First-principles data

Within r2SCAN, tetragonal Al1 Ir1 Mn1 Ti1 (I4̄m2) is found to have a net magnetic moment of 0.00 μB/formula unit.

ZnInAlO4 (Cmcm) was studied in HSE06, where its net magnetic moment equals 0.00 μB/formula unit.

Within r²SCAN+rVV10, monoclinic Bi2 Nb1 O5 (P2/m) is found to have a net magnetic moment of 0.00 μB/formula unit.

Within r2SCAN, monoclinic Au9 Pr1 Zn3 (C2/m) (remark: 4f moments left out) is found to have a net magnetic moment of 0.00 μB/formula unit.

cubic F12 Fe3 Na4 Zn1 (Im3̄m) was studied in PBE+U (remark: another spin order may be lower), where its net magnetic moment equals 12.0 μB/formula unit.

Within HSE06, half-Heusler ZrNiSn (F4̄3m) is found to have a net magnetic moment of 0.00 μB/formula unit.

Within r²SCAN+rVV10, IrO(OH) (R3m) is found to have a net magnetic moment of 0.00 μB/formula unit.

Within r2SCAN, monoclinic B4 Co8 Ir3 Mn1 (Pm) is found to have a net magnetic moment of 16.22 μB/formula unit.

Within LDA, tetragonal Co1 Fe2 (I4/mmm) is found to have a net magnetic moment of 6.90 μB/formula unit.

rhombohedral Bi2 Ni1 O6 Pb1 (R3) was studied in r2SCAN (remark: other calculations of this phase find no net moment), where its net magnetic moment equals 2.0 μB/formula unit.

cubic Cd1 Fe4 Ge1 O8 (F4̄3m) was studied in PBE (remark: another spin order may be lower), where its net magnetic moment equals 18.01 μB/formula unit.

MnP-type WP (Pnma) was studied in r2SCAN, where its net magnetic moment equals 0.00 μB/formula unit.

rhombohedral Co2 La1 Mn1 (R3̄m) was studied in optPBE-vdW (remark: other calculations of this phase find no net moment), where its net magnetic moment equals 3.47 μB/formula unit.

tetragonal Ag2 Te2 Zn1 (P4₂/nmc) was studied in r2SCAN, where its net magnetic moment equals 0.00 μB/formula unit.

Within HSE06, orthorhombic Ir3 Mn2 Rh1 Ta2 (Fmmm) (remark: doubtful: it relaxed to a cell whose proportions differ from the given one's by over 8%; another spin order may be lower) is found to have a net magnetic moment of 7.95 μB/formula unit.

TiGeO3 (R-3) was studied in r2SCAN, where its net magnetic moment equals 0.00 μB/formula unit.

Within r2SCAN, Rb6BaI8 (Fm-3m) is found to have a net magnetic moment of 0.00 μB/formula unit.

orthorhombic B2 Ga1 Mn2 (Cmmm) was studied in r2SCAN, where its net magnetic moment equals 0.00 μB/formula unit.

trigonal C2 Cr3 N4 Ta3 (P3m1) was studied in HSE12s (remark: another spin order may be lower), where its net magnetic moment equals 7.59 μB/formula unit.

Within r2SCAN, monoclinic O2 Ti5 (C2/c) is found to have a net magnetic moment of 0.00 μB/formula unit.

Within HSE06, rhombohedral Al1 B1 Be1 O4 (R3) is found to have a net magnetic moment of 0.00 μB/formula unit.

LuFeCoGe2 (I-4m2) was studied in r2SCAN, where its net magnetic moment equals 4.28 μB/formula unit.

Within r²SCAN+rVV10, monoclinic Ba1 Ca1 O4 (C2/m) is found to have a net magnetic moment of 0.00 μB/formula unit.

trigonal Mg1 Na2 Te2 (P3̄m1) was studied in r²SCAN+rVV10, where its net magnetic moment equals 0.00 μB/formula unit.